DFT results

HSE gives F on O's site in 2H-CuAlO2 in P63/mmc a (+/0) defect level above the top of the valence band of 2.81 eV, a (+/0) defect level below the bottom of the conduction band of 0.68 eV, a (0/-) defect level above the top of the valence band of 3.36 eV and a (0/-) defect level below the bottom of the conduction band of 0.13 eV.

r2SCAN with HSE06 band edges gives Li on Zn's site in chalcopyrite ZnGeP2 in I-42d a (0/-) defect level above the top of the valence band of 0.03 eV and a (0/-) defect level below the bottom of the conduction band of 1.86 eV.

DD-RSH-CAM gives Mn on Sn's site in Sn2O(CN2) in Pccn a (0/-) defect level above the top of the valence band of 2.15 eV and a (0/-) defect level below the bottom of the conduction band of 0.33 eV.

r2SCAN+rVV10 with HSE06 band edges predicts that In-site Mg in ScInS3 in Cmc2_1 has a (+/0) defect level above the top of the valence band of 0.10 eV, a (+/0) defect level below the bottom of the conduction band of 2.57 eV, a (0/-) defect level above the top of the valence band of 0.24 eV and a (0/-) defect level below the bottom of the conduction band of 2.43 eV.

HSE gives interstitial F in bixbyite In2O3 in Ia-3 (remark: F_i can rearrange into a lower defect) a (0/-) defect level above the top of the valence band of 0.99 eV and a (0/-) defect level below the bottom of the conduction band of 1.61 eV.

HSE predicts that an Os self-interstitial in LiMg4Os2H13 in P6_3/mmc has a (4+/2+) defect level above the top of the valence band of 0.71 eV, a (4+/2+) defect level below the bottom of the conduction band of 3.88 eV, a (2+/0) defect level above the top of the valence band of 2.48 eV and a (2+/0) defect level below the bottom of the conduction band of 2.11 eV.

r2SCAN with HSE06 band edges gives a missing Ni atom in AgNiSbS3 in P2_12_12_1 (remark: further charges may be stable) a (2+/0) defect level above the top of the valence band of 0.06 eV, a (2+/0) defect level below the bottom of the conduction band of 1.67 eV, a (0/2-) defect level above the top of the valence band of 0.80 eV and a (0/2-) defect level below the bottom of the conduction band of 0.92 eV.

HSE gives a missing Al atom in Ga3AlN4 in Cm a (0/-) defect level above the top of the valence band of 1.74 eV, a (0/-) defect level below the bottom of the conduction band of 1.99 eV, a (-/2-) defect level above the top of the valence band of 1.87 eV, a (-/2-) defect level below the bottom of the conduction band of 1.86 eV, a (2-/3-) defect level above the top of the valence band of 2.48 eV and a (2-/3-) defect level below the bottom of the conduction band of 1.25 eV.

HSE predicts that S on F's site in MgF2 in Pbcn (remark: further charges may be stable) has a (3+/+) defect level above the top of the valence band of 2.48 eV, a (3+/+) defect level below the bottom of the conduction band of 7.18 eV, a (+/0) defect level above the top of the valence band of 3.87 eV, a (+/0) defect level below the bottom of the conduction band of 5.79 eV, a (0/-) defect level above the top of the valence band of 5.71 eV and a (0/-) defect level below the bottom of the conduction band of 3.95 eV.

HSE gives Sc vacancy in wolframite-type ScTaO4 in P2/c (remark: further charges may be stable) a (2+/+) defect level above the top of the valence band of 1.42 eV, a (2+/+) defect level below the bottom of the conduction band of 4.40 eV, a (+/3-) defect level above the top of the valence band of 1.59 eV and a (+/3-) defect level below the bottom of the conduction band of 4.23 eV.

HSE predicts that antisite Si on the N sublattice in orthorhombic BeSiN2 (position 4a, x/a = 0.08, y/b = 0.62, z/c = 0.37) (remark: further charges may be stable) has a (0/-) defect level above the top of the valence band of 3.74 eV and a (0/-) defect level below the bottom of the conduction band of 2.76 eV.

r2SCAN with HSE06 band edges predicts that Ta-site vanadium in M-type LuTaO4 in C2/c (remark: further charges may be stable) has a (0/-) defect level above the top of the valence band of 3.42 eV, a (0/-) defect level below the bottom of the conduction band of 2.30 eV, a (-/2-) defect level above the top of the valence band of 4.12 eV and a (-/2-) defect level below the bottom of the conduction band of 1.60 eV.